{"formula": "junction between Si0.6875Ge0.3125 and Si0.375Ge0.5Sn0.125 grown on Si0.25Ge0.75(001)", "xc": "HSE06+SOC", "electron barrier from the first layer into the second [eV]": 0.353, "hole barrier from the first layer into the second [eV]": -0.391, "computed first layer's gap [eV]": 0.730, "computed second layer's gap [eV]": 0.693}
{"formula": "junction between In0.5Ga0.5As0.75Sb0.25 and In0.75Ga0.25As grown on InP(001)", "xc": "HSE06+SOC", "electron barrier from the first layer into the second [eV]": -0.228, "hole barrier from the first layer into the second [eV]": 0.243, "computed first layer's gap [eV]": 0.433, "computed second layer's gap [eV]": 0.448}
{"formula": "Al0.3125Ga0.6875P/AlAs0.4375P0.5625 on GaP(001)", "xc": "HSE06+SOC", "electron barrier from the first layer into the second [eV]": -0.390, "hole barrier from the first layer into the second [eV]": 0.045, "computed first layer's gap [eV]": 2.218, "computed second layer's gap [eV]": 1.872}
{"formula": "In0.375Al0.625As0.375P0.625/GaAs on AlAs(001)", "xc": "HSE06+SOC", "electron barrier from the first layer into the second [eV]": -0.193, "hole barrier from the first layer into the second [eV]": -0.590, "computed first layer's gap [eV]": 2.054, "computed second layer's gap [eV]": 1.271}
{"formula": "junction between Zn0.5625Cd0.4375Se0.375Te0.625 and CdSe grown on GaSb(001)", "xc": "HSE06+SOC", "electron barrier from the first layer into the second [eV]": -0.647, "hole barrier from the first layer into the second [eV]": 0.591, "computed first layer's gap [eV]": 1.444, "computed second layer's gap [eV]": 1.388}
{"formula": "junction between InAs0.4375P0.5625 and In0.875Ga0.125P grown on InP(110)", "xc": "HSE06+SOC", "electron barrier from the first layer into the second [eV]": 0.119, "hole barrier from the first layer into the second [eV]": 0.275, "computed first layer's gap [eV]": 0.919, "computed second layer's gap [eV]": 1.314}
{"formula": "junction between Zn0.5625Cd0.0625Mg0.375S and ZnSe0.8125Te0.1875 grown on GaAs(110)", "xc": "HSE06+SOC", "electron barrier from the first layer into the second [eV]": 0.011, "hole barrier from the first layer into the second [eV]": -1.255, "computed first layer's gap [eV]": 3.264, "computed second layer's gap [eV]": 2.020}
{"formula": "junction between AlAs0.3125P0.6875 and Al0.4375Ga0.5625As grown on Al0.4375Ga0.5625As(001)", "xc": "HSE06+SOC", "electron barrier from the first layer into the second [eV]": 0.577, "hole barrier from the first layer into the second [eV]": -0.537, "computed first layer's gap [eV]": 1.870, "computed second layer's gap [eV]": 1.910}
{"formula": "junction between K0.5Na0.5SbO3 and Ca0.5Pb0.5TiO3 grown on Ca0.5Pb0.5TiO3(001)", "xc": "a dielectric-dependent hybrid+SOC", "remark": "this method failed a lab check: barrier for electrons", "electron barrier from the first layer into the second [eV]": 1.715}
{"formula": "junction between Al0.0625Ga0.9375As and AlAs grown on GaAs(001)", "xc": "HSE06+SOC", "electron barrier from the first layer into the second [eV]": 0.0482, "hole barrier from the first layer into the second [eV]": 0.550, "computed first layer's gap [eV]": 1.37, "computed second layer's gap [eV]": 1.97}
{"formula": "Al0.625Ga0.375N/In0.0625Al0.9375N on AlN(0001)", "xc": "HSE06+SOC", "electron barrier from the first layer into the second [eV]": 0.173, "computed first layer's gap [eV]": 4.692, "computed second layer's gap [eV]": 4.974}
{"formula": "junction between In0.0625Al0.9375As and GaAs0.75Sb0.25 grown on In0.125Ga0.875As(001)", "xc": "HSE06+SOC", "electron barrier from the first layer into the second [eV]": -0.190, "hole barrier from the first layer into the second [eV]": -0.861, "computed first layer's gap [eV]": 1.954, "computed second layer's gap [eV]": 0.903}
{"formula": "junction between MgS0.375Se0.25Te0.375 and MgSe0.8125Te0.1875 grown on ZnTe(001)", "xc": "HSE06+SOC", "electron barrier from the first layer into the second [eV]": -0.143, "hole barrier from the first layer into the second [eV]": 0.272, "computed first layer's gap [eV]": 2.851, "computed second layer's gap [eV]": 2.980}
{"formula": "GaAs0.625P0.375/Al0.6875Ga0.3125P on GaP(001)", "xc": "HSE06+SOC", "electron barrier from the first layer into the second [eV]": -0.407, "hole barrier from the first layer into the second [eV]": 0.892, "computed first layer's gap [eV]": 1.718, "computed second layer's gap [eV]": 2.203}
{"formula": "junction between SrSn0.5Ti0.5O3 and LaGa0.5In0.5O3 grown on KTaO3(001)", "xc": "a dielectric-dependent hybrid+SOC", "remark": "this method failed a lab check: barrier for electrons", "electron barrier from the first layer into the second [eV]": 0.447}
{"formula": "junction between Si and Si0.5625Ge0.4375 grown on Si0.75Ge0.25(001)", "xc": "HSE06+SOC", "electron barrier from the first layer into the second [eV]": 0.307, "hole barrier from the first layer into the second [eV]": -0.333, "computed first layer's gap [eV]": 0.961, "computed second layer's gap [eV]": 0.936}